DFT results

Q: What does r2SCAN+rVV10 give for CuCa2Sb2 (#36)?
A: The C_abs/V of a small sphere in water (400–700 nm) is 7.4 μm²/μm³ and the C_abs/V of a small sphere in water (700–1350 nm) is 12 μm²/μm³.

Q: What does r²SCAN give for Ag8Ge (#139)?
A: The C_abs/V of a small sphere in water (400–700 nm) is 23 μm²/μm³ and the C_abs/V of a small sphere in water (700–1350 nm) is 1.9 μm²/μm³.